DFT results

r2SCAN predicts that LaMgNiSn2 [P4/nmm] has a D(EF) with spin-orbit interaction of 0.37 per eV per atom. r²SCAN+U predicts that quadruple perovskite BiMn7O12 [Cm] has a D(EF) with spin-orbit interaction of 0.13 per eV per atom. r²SCAN+rVV10 predicts that Nb2WSeS5 [Cm] has a D(EF) with spin-orbit interaction of 0.57 per eV per atom. r2SCAN predicts that Ga2Al2Sn [P4/mbm] has a D(EF) with spin-orbit interaction of 0.35 per eV per atom. r2SCAN predicts that KAu4Sn2 [I-4c2] has a D(EF) with spin-orbit interaction of 0.30 per eV per atom. r2SCAN predicts that Hf2Cu2Ga3 [C2/m] has a D(EF) with spin-orbit interaction of 0.36 per eV per atom. r2SCAN predicts that Ba2Cu3O4I2 [I4/mmm] has a D(EF) with spin-orbit interaction of 0.14 per eV per atom. r2SCAN gives AgCrPuO6 [P-31c] a D(EF) with spin-orbit interaction of 0.35 per eV per atom. r²SCAN+rVV10 gives Rb4MnPu3S8 [R-3m] a D(EF) with spin-orbit interaction of 0.66 per eV per atom. r2SCAN gives ordered Hf0.5Ti0.5Al [P4/mmm] a D(EF) with spin-orbit interaction of 0.75 per eV per atom and a spin-orbit-corrected cohesive energy E_coh of 4.86 eV atom⁻¹. r2SCAN gives FeCoPt6 [P4/mmm] a D(EF) with spin-orbit interaction of 0.84 per eV per atom and a spin-orbit-corrected cohesive energy E_coh of 5.21 eV atom⁻¹. r²SCAN+rVV10 predicts that Na3InU3Se8 [R-3m] has a D(EF) with spin-orbit interaction of 0.27 per eV per atom.